Calculated properties

With PBEsol, we obtain for the (100) Nb8V2Mo surface in #12 (7.5 Å film) a workfunction of 4.1 eV. When ZrSi2 (Cmcm) is measured, the work function is 3.95 eV. Calculations on the (001) ZrSi2 surface in #70 (terminated by ZrSi2 over ZrSi2) with r²SCAN yield a workfunction of 3.3 eV. With r²SCAN, we obtain for the (001) Sc4TeS2 surface in #63 (terminated by ScTe over Sc) a workfunction of 2.8 eV. Calculations on the (010) Ag3O4 surface in #14 (terminated by O over Ag and O) with r²SCAN yield a workfunction of 6.2 eV. Calculations on the (0001) surface of Zr2TlC in P63/mmc (ending in Zr over C) with r²SCAN yield a workfunction of 4.5 eV. With r²SCAN, we obtain for the (10-11) surface of boron carbide (B13C2) (terminated by C over 2 B) a workfunction of 5.0 eV. With r²SCAN, we obtain for a (010) film of NbW (about 11 Å thick ({100} on the underlying cubic axes), with Ta for the outermost W) a workfunction of 3.9 eV. Calculations on the (01-15) Hf2Ru3Sb2 surface in #160 (terminated by Sb over Ru) with r²SCAN yield a workfunction of 4.2 eV. Calculations on the (100) TaW8Mo3 surface in #12 (terminated by WMo over 2 W) with r²SCAN yield a workfunction of 3.9 eV. Calculations on the (010) VRuO3 surface in #2 (12.7 Å film) with r²SCAN (remark: doubtful) yield a workfunction of 4.4 eV. With r²SCAN, we obtain for the (001) surface of YRh2B2C in I4/mmm (ending in YC over B) a workfunction of 3.7 eV. With r²SCAN+rVV10, we obtain for the (10-10) Lu2AsTe surface in #194 a workfunction of 3.5 eV.